First-principles data

| compound | space group | system | theory | Seebeck coefficient at 300 K (doping 1e+18 per cm³) [μV/K] | Seebeck coefficient at 300 K (doping 1e+19 per cm³) [μV/K] | Seebeck coefficient at 300 K (doping 1e+20 per cm³) [μV/K] | Seebeck coefficient at 300 K (doping 1e+21 per cm³) [μV/K] |
|---|---|---|---|---|---|---|---|
| Ta2O5 | Pbam | n-type carriers | HSE06 + SOC | -506 | -311 | -135 | -51 |